First-principles data

formula, symmetry, functional, result
TbRh4B4, No. 137, DFT-r2SCAN, "absorption cross section per particle volume (C_abs/V) for a small sphere immersed in water, 400 to 700 nm 14 μm²/μm³; absorption cross section per particle volume (C_abs/V) for a small sphere immersed in water, 700 to 1350 nm 5.1 μm²/μm³"
Ag3GeP7, No. 11, DFT-r2SCAN, Pugh's ratio B/G 2.04; longitudinal sound velocity 5.10 km/s; transverse speed of sound 2.78 km/s; mean sound velocity vm 3.10 km/s; Debye characteristic temperature 344 K; minimum lattice thermal conductivity 0.83 W/m·K